When LiAsSe2 in Cc is calculated with r2SCAN+rVV10, the cell volume V (16 atoms) is 351.0 Å³.
When orthorhombic cadmium metastannate is calculated with DFT-PBEsol, the cell volume (20 atoms) is 241.5 Å³ and the volume per atom is 12.08 Å³.
When Bi2Gd6Mn in P-62m, no. 189 is calculated with DFT-r2SCAN, the cell volume (9 atoms) is 269.2 Å³.
We ran r2SCAN50 on Ag2CdSnSSe3 in Cm and found that its volume of the conventional unit cell is 428.6 Å³ and its number of atoms in the cell is 16.
We ran r2SCAN+U on cobaltic fluoride (CoF3) in C2, no. 5 and found that its unit-cell volume (Z = 10) is 541.2 Å³ and its volume per atom is 13.53 Å³.
When AuSTl in Pnma, no. 62 is calculated with r2SCAN+rVV10, the conventional cell volume is 303.0 Å³ and the number of atoms in the cell is 12.
We ran PET-OMAD-S (machine-learned potential) on Ga2SeTe in R-3m, no. 166 and found that its unit cell volume (hexagonal axes, 12 atoms) is 266.4 Å³.
When Al6As5GaP2 in Imm2, no. 44 is calculated with DFT-r2SCAN, the cell volume V (Z = 2) is 619.9 Å³.